CdHg<sub>5</sub>SSe<sub>5</sub> [P3m1, #156] was studied in r2SCAN meta-GGA, where its isotropic shear modulus μ (Hill approximation) equals 13.56 GPa, its Young's modulus (Voigt–Reuss–Hill average) equals 37.37 GPa, its single-crystal elastic constant C11 equals 70.05 GPa, its single-crystal elastic constant C12 equals 45.11 GPa, its single-crystal elastic constant C13 equals 37.06 GPa and its single-crystal elastic constant C33 equals 81.59 GPa.

Within r2SCAN meta-GGA, AgFe<sub>2</sub>Ti<sub>3</sub> [P4/mmm, #123] is found to have a 450 nm reflectance of 50 %, a 550 nm reflectance of 49 %, a 633 nm reflectance of 56 % and a 650 nm reflectance of 58 %.

V<sub>Te</sub> in Mg<sub>5</sub>SeTe<sub>4</sub> [P3m1, #156] (on the 1b lattice site, (x, y, z) = (1/3, 2/3, 0.82)) was studied in r2SCAN+rVV10 with HSE06 band edges (remark: further charges may be stable), where its zero-phonon line (ZPL) for hole capture at q = 0 equals 1.54 eV and its relaxation energy for hole capture in charge state 0 equals 1.01 eV.

AuSiSr<sub>2</sub> [Amm2, #38] was studied in rev-vdW-DF2, where its calculated bandgap energy equals 0.00 eV.

C49 zirconium disilicide was studied in revTPSS, where its shear modulus (isotropic average) equals 105 GPa, its E<sub>iso</sub> equals 250 GPa, its polycrystalline Poisson's ratio ν equals 0.191, its single-crystal elastic constant C11 equals 250 GPa, its single-crystal elastic constant C12 equals 83.5 GPa and its single-crystal elastic constant C13 equals 99.1 GPa. In the lab, it shows a Young's modulus of 234.8 GPa (ceramic, 293 K, hot pressed, grain size 20-30 um) and a Poisson's ratio of 0.22.

Within HSE06 + SOC, costibite (cobalt antimony sulfide) is found to have a thermopower S (undoped, a direction, 300 K) of 601 μV K⁻¹, a thermopower S (undoped, a direction, 600 K) of 362 μV K⁻¹, a thermopower S (undoped, a direction, 900 K) of 268 μV K⁻¹, a Seebeck coefficient S<sub>b</sub> of the undoped material at 300 K of 48 μV K⁻¹, a Seebeck coefficient S<sub>b</sub> of the undoped material at 600 K of -30 μV K⁻¹ and a Seebeck coefficient S<sub>b</sub> of the undoped material at 900 K of -92 μV K⁻¹.

AlLu<sub>2</sub>O<sub>6</sub>Sn<sub>3</sub> [C2/m, #12] (at the lattice parameters of Lu<sub>2</sub>ScSn<sub>3</sub>O<sub>6</sub>) was studied in MS-PBEl, where its average DOS within approximately ±0.4 eV of the Fermi level equals 0.130 states/eV per atom.

Fe<sub>2</sub>MnNi<sub>2</sub>Pt [C2/m, #12] was studied in r2SCAN-L, where its calculated bandgap energy equals 0.00 eV.